PET-OMat-S (machine-learned potential) run on AlAuSe₂ in R3m, #160 finished: volume of the unit cell (hexagonal axes, 12 atoms) = 320.3 Å³
Stillinger-Weber (force field) run on Hg2STe in Pmn21 finished: volume of the unit cell = 232.1 Å³, number of atoms in the cell = 8
PET-OMAD-S (machine-learned potential) run on In₅P₃Sb₂ in I4̄m2, #119 finished: unit cell volume = 576.3 Å³, number of formula units Z = 2
DFT-PBEsol run on Co₃Hf₃Ge₂Si in P6̄, #174 finished: unit cell volume = 130.1 Å³, number of atoms in the cell = 9, volume per atom = 14.46 Å³